At the r²SCAN level, BaZnH4 (I41/amd) shows a volume of the unit cell of 335.0 Å³ and a number of formula units Z of 4.
At the r²SCAN level, LiBaNbO4 (I-4) shows a cell volume of 231.3 Å³ and a number of formula units Z of 2.
According to r²SCAN, Al2SnO5 (Cm) has a unit cell volume (16 atoms) of 194.2 Å³ and a volume per atom of 12.14 Å³.
According to r²SCAN, PaC2 (protactinium dicarbide) (I4/mmm) has a volume of the unit cell (6 atoms) of 80.03 Å³.
According to r²SCAN, Zr2Ru3GeSi3 (Amm2) has a unit cell volume of 278.4 Å³ and a number of formula units Z of 2.
According to PET-OMat-S (machine-learned potential), Zn5S4Se (R3m) has a unit cell volume (hexagonal axes) of 626.2 Å³ and a number of formula units Z of 3.
According to HSE06, ZrIrCu (Cmcm) has a unit-cell volume (Z = 4) of 196.4 Å³.
According to PBEsol, CsCl-type LaIn has a conventional cell volume of 59.08 Å³ and a number of atoms in the cell of 2.